DFT results

* Ta4AuZnC2 [P-6m2]: r2SCAN meta-GGA minimum Ta–C interatomic distance 2.17 Å, minimum Ta–Zn interatomic distance 2.83 Å, minimum Ta–Au interatomic distance 2.89 Å
* orthorhombic NaIrO3 [Cmcm]: r2SCAN meta-GGA minimum Ir–O interatomic distance 1.93 Å, minimum Na–O interatomic distance 2.36 Å
* monoclinic Pm2MgTiO6 [P21/c]: r2SCAN meta-GGA minimum Ti–O interatomic distance 1.95 Å, minimum Mg–O interatomic distance 2.06 Å, minimum Pm–O interatomic distance 2.33 Å
* tetragonal Ca2YZn3 [P4/mmm]: r2SCAN meta-GGA minimum Y–Zn interatomic distance 3.07 Å, minimum Ca–Zn interatomic distance 3.15 Å
* rhombohedral NaSr3BiO6 [R-3c]: r2SCAN meta-GGA minimum Bi–O interatomic distance 2.11 Å, minimum Na–O interatomic distance 2.44 Å, minimum Sr–O interatomic distance 2.49 Å
* hexagonal Pd6AuIn [P-6m2]: r2SCAN meta-GGA NN Pd–Pd separation 2.78 Å, minimum Pd–Au interatomic distance 2.80 Å, minimum Pd–In interatomic distance 2.80 Å
* tetragonal Ag2Ga2Sn [P4/mbm]: r2SCAN meta-GGA minimum Ag–Ga interatomic distance 2.74 Å, NN Sn–Sn separation 3.08 Å
* monoclinic Sr2Pd6Ge [C2/m]: r2SCAN meta-GGA minimum Pd–Ge interatomic distance 2.48 Å, minimum Sr–Pd interatomic distance 3.00 Å
* tetragonal BaAu4In4 [P42/nmc]: r2SCAN meta-GGA minimum Au–In interatomic distance 2.77 Å, minimum Ba–Au interatomic distance 3.69 Å
* monoclinic ErZn11Al [C2/m]: r2SCAN meta-GGA NN Zn–Zn separation 2.54 Å, minimum Zn–Al interatomic distance 2.57 Å, minimum Er–Zn interatomic distance 3.08 Å
* MnNi2Al4 [R-3m]: r2SCAN meta-GGA minimum Ni–Al interatomic distance 2.41 Å, minimum Mn–Al interatomic distance 2.57 Å
* CaFe2O4-type CaCo2O4: r2SCAN meta-GGA minimum Co–O interatomic distance 1.89 Å, minimum Ca–O interatomic distance 2.32 Å
* tetragonal RbRhAs [P4/nmm]: r²SCAN+rVV10 minimum Rh–As interatomic distance 2.43 Å, minimum Rb–As interatomic distance 3.44 Å
* CaMnAl11 [C2/m]: r2SCAN meta-GGA minimum Mn–Al interatomic distance 2.59 Å, NN Al–Al separation 2.61 Å, minimum Ca–Al interatomic distance 3.26 Å
* KBaAmWO6 [F-43m]: r2SCAN meta-GGA minimum W–O interatomic distance 1.93 Å, minimum Am–O interatomic distance 2.31 Å, minimum Ba–O interatomic distance 3.00 Å, minimum K–O interatomic distance 3.00 Å
* trigonal TaMn3 [P3m1]: r2SCAN meta-GGA NN Mn–Mn separation 2.39 Å, minimum Ta–Mn interatomic distance 2.85 Å
* tetragonal ZrPdCu [I4mm]: r2SCAN meta-GGA minimum Pd–Cu interatomic distance 2.78 Å, minimum Zr–Cu interatomic distance 2.78 Å
* monoclinic TiV3Ga2 [C2/m]: r2SCAN meta-GGA minimum V–Ga interatomic distance 2.55 Å, NN V–V separation 2.57 Å, NN Ga–Ga separation 2.60 Å, minimum Ti–V interatomic distance 2.63 Å
* Y2SiO4Se [Pbcm]: r2SCAN meta-GGA minimum Si–O interatomic distance 1.63 Å, minimum Y–O interatomic distance 2.35 Å, minimum Y–Se interatomic distance 2.88 Å
* BaPd2O3 [I41/amd]: r2SCAN meta-GGA minimum Pd–O interatomic distance 2.00 Å, minimum Ba–O interatomic distance 2.65 Å
* rhombohedral Rb4Dy3NpS8 [R-3m]: r²SCAN+rVV10 minimum Dy–S interatomic distance 2.76 Å, minimum Np–S interatomic distance 2.81 Å, minimum Rb–S interatomic distance 3.27 Å
* tetragonal HfAg3Zn12 [P4/mmm]: r2SCAN meta-GGA NN Zn–Zn separation 2.66 Å, minimum Ag–Zn interatomic distance 2.68 Å, minimum Hf–Zn interatomic distance 2.80 Å
* monoclinic C11H9N5O [P21]: r²SCAN+rVV10 minimum H–N interatomic distance 1.05 Å, minimum C–H interatomic distance 1.08 Å, minimum C–O interatomic distance 1.23 Å, minimum C–N interatomic distance 1.30 Å, NN C–C separation 1.39 Å
* tetragonal IrPt6Cu [I4/mmm]: r2SCAN meta-GGA minimum Ir–Pt interatomic distance 2.69 Å, minimum Pt–Cu interatomic distance 2.69 Å, NN Pt–Pt separation 2.73 Å